Li2MgPb [Fm-3m], holes
functional: r²SCAN + spin-orbit coupling
remark: The undoped crystal's own electrons and holes change the coefficient by 10 μV/K or more up to 10²¹ per cm³ at 300 K, up to 10²¹ at 600 K and up to 10²¹ at 900 K, and the second set's often at heavier doping and lower temperature too. Those values hang on the overlap, and on giving electrons and holes the same relaxation time. r2SCAN can close a real gap. HSE06 gives these bands no gap
thermopower at room temperature for a doping level of 1e+18 cm⁻³: 2 μV K⁻¹
thermopower at room temperature for a doping level of 1e+19 cm⁻³: 2 μV K⁻¹
thermopower at room temperature for a doping level of 1e+20 cm⁻³: 2 μV K⁻¹
thermopower at room temperature for a doping level of 1e+21 cm⁻³: 2 μV K⁻¹

HgLi2GeS2Se2 [#42], ε_biax = +1% in the (001) plane
functional: PBEsol
calculated VBM–CBM gap: 1.06 eV

struvite-type TlMgAsO4·6H2O
functional: r²SCAN+rVV10 shifted to the HSE06 gap
energy at which direct absorption first reaches 1 per micrometre: 6.18 eV
calculated E_onset − Eg: 0.14 eV
energy at which direct absorption first reaches 10 per micrometre: 6.27 eV
absorption coefficient at 589 nm from direct transitions: 0.00 per μm
ideal solar cell efficiency for a 0.5 μm thick absorber with direct absorption only: 0.0 %

Bi3Se4(0001) grown on IrGe(011)
functional: r²SCAN+rVV10
W_sep: 1.28 J m⁻²
smallest cross-interface atomic separation: 2.42 angstrom
Φ(Bi3Se4) − Φ(IrGe): -0.00527 eV

La3TaO7(110)/BeTe(111)B interface, lattice match 2
functional: r²SCAN+rVV10 with HSE06 band edges
valence band step from BeTe to La3TaO7: -2.64 eV
conduction band step from BeTe to La3TaO7: -0.0916 eV

Nb12ZnSn3 [Pmmm]
functional: r²SCAN
unscreened Drude plasma energy: 3.01 eV
minimum principal-axis bare plasma energy ħω_p,min: 2.95 eV
lowest plasmon energy: 18.85 eV
localized surface plasmon resonance quality factor −ε1/ε2 at 633 nm: 0.06
solar energy absorption of an opaque layer: 38 %
visible transmittance T_vis at a film thickness of 10 nm: 19 %

ordered Mg0.5Cd1.5Pd [#191]
functional: PET-OMat-S (machine-learned potential)
GH: 14.52 GPa
Young's modulus E in the Hill approximation: 40.78 GPa
elastic tensor component C11: 72.88 GPa
elastic tensor component C12: 64.87 GPa
elastic tensor component C13: 58.89 GPa
elastic tensor component C33: 152.4 GPa

TiNaKBr6 [#149]
functional: r²SCAN + spin-orbit coupling
spin splitting of the valence band: 33 meV
conduction-electron spin splitting: 0.00 meV

Zr5Si4 [#92]
functional: r²SCAN
occupation n_4d per Zr atom: 3.2
DOS-weighted average of E − EF over occupied Zr 4d states: -1.91 eV
occupation n_3p per Si atom: 2.9
DOS-weighted average of E − EF over occupied Si 3p states: -2.88 eV

Be6S5O [#157], ε_biax = -0.8% in the (0001) plane
functional: r²SCAN+D3(BJ)
wavenumber of the lowest-lying optical phonon at the Brillouin zone centre (negative if imaginary): 182.1 cm-1
⟨ε∞⟩: 4.925
orientationally averaged refractive index in the long-wavelength limit: 2.219
optical birefringence (extraordinary minus ordinary): 0.021

Ta6VCrMn8 [I4/mmm]
functional: HSE06
elastic tensor component C33: 533.4 GPa
elastic tensor component C44: 126.7 GPa
Poisson's ratio (Hill): 0.253
longitudinal acoustic velocity (polycrystalline average): 6.066 km/s
S-wave velocity of the polycrystalline material: 3.488 km/s
Debye temperature derived from elastic moduli: 485.4 K

In4LaY [F-43m]
functional: PBEsol
incompressibility: 65 GPa